Computed values

Compound; Symmetry; Functional; Remark; Result
K2SiP2; Ibam, #72; r2SCAN with spin–orbit coupling; -; S (undoped, 900 K) -196 μV K⁻¹
crystalline PdRe on amorphous ZrO2; -; r2SCAN with HSE06 band edges; "a learned potential made the glass; doubtful"; Schottky barrier Φp 3.466 eV